Simulation summary

When monoclinic HfI4 (hafnium tetraiodide) (C2/c, #15) is calculated with r2SCAN shifted to the HSE06 gap with spin–orbit coupling, the calculated absorption onset relative to the band gap is 0.19 eV, the direct absorption edge (α = 10 μm⁻¹) is 3.00 eV, the α at 589 nm (direct transitions only) is 0.00 per μm and the ideal solar conversion efficiency of a 0.5 micron thick PV cell without phonon-assisted absorption is 7.6 %.
When monoclinic AgRbCsP (P2_1/m, #11) is calculated with r2SCAN+rVV10 shifted to the HSE06 gap, the calculated absorption onset relative to the band gap is 0.21 eV, the direct absorption edge (α = 10 μm⁻¹) is 2.40 eV, the α at 589 nm (direct transitions only) is 1.6 per μm and the ideal solar conversion efficiency of a 0.5 micron thick PV cell without phonon-assisted absorption is 22.5 %.
We ran r2SCAN+rVV10 shifted to the HSE06 gap on orthorhombic GaBa3As3 (Pnma, #62) and found that its calculated absorption onset relative to the band gap is 0.24 eV, its direct absorption edge (α = 10 μm⁻¹) is 2.14 eV, its α at 589 nm (direct transitions only) is 8.8 per μm and its ideal solar conversion efficiency of a 0.5 micron thick PV cell without phonon-assisted absorption is 23.7 %.
We ran r2SCAN+rVV10 shifted to the HSE06 gap on monoclinic Tm5CsTe8 (C2/m, #12) (remark: 4f levels left out) and found that its calculated absorption onset relative to the band gap is 0.45 eV, its direct absorption edge (α = 10 μm⁻¹) is 2.55 eV, its α at 589 nm (direct transitions only) is 0.92 per μm and its ideal solar conversion efficiency of a 0.5 micron thick PV cell without phonon-assisted absorption is 16.6 %.